Computed values

Calculations on Al2Hf6N [Fm-3m] with r²SCAN yield a ħω_p (intraband, unscreened) of 2.26 eV, a lowest bulk plasmon energy of 14.85 eV, a −ε′/ε″ (633 nm) of 0.09, a solar absorptance of an opaque sample of 44 %, a luminous transmittance of a 10 nm thick film of 29 % and an avg. Im ε_inter for λ from 800 to 2500 nm of 43. Calculations on MoNbP4Ta2 [Pmm2] with PBEsol yield a frequency of the lowest Γ-point optical mode (negative values denote imaginary frequencies) of 118.6 cm-1, an e-ph coupling constant of 0.215 and an electron mean free path (EMFP) at room temperature of 10.20 nm.